Calculations on HfCo7 in P4/mmm with r2SCAN yield a unscreened plasma energy of free electrons of 3.76 eV, a least unscreened plasma energy over polarisations of 3.34 eV, a lowest plasmon of 11.28 eV, a plasmonic quality −ε1/ε2 at 633 nm of 0.14, a sunlight absorbed by an opaque piece of 36 % and a daylight through a 10 nm film of 16 %. With r2SCAN, we obtain for tetragonal Zn4Au8Sc in I4/mmm, No. 139 a unscreened plasma energy of free electrons of 5.51 eV, a least unscreened plasma energy over polarisations of 5.30 eV, a plasmonic quality −ε1/ε2 at 633 nm of 1.0, a sunlight absorbed by an opaque piece of 27 %, a daylight through a 10 nm film of 26 % and a width of hyperbolic range of 0.00 eV. With r2SCAN, we obtain for θ-Ga2Cu in P4/mmm, No. 123 a unscreened plasma energy of free electrons of 7.91 eV, a least unscreened plasma energy over polarisations of 6.54 eV, a lowest plasmon of 14.66 eV, a plasmonic quality −ε1/ε2 at 633 nm of 0.13, a sunlight absorbed by an opaque piece of 29 % and a daylight through a 10 nm film of 11 %. With r2SCAN, we obtain for trigonal GaNbHfC in P-3m1, No. 164 a unscreened plasma energy of free electrons of 3.02 eV, a least unscreened plasma energy over polarisations of 2.90 eV, a lowest plasmon of 18.47 eV, a sunlight absorbed by an opaque piece of 47 %, a daylight through a 10 nm film of 23 % and a width of hyperbolic range of 0.00 eV.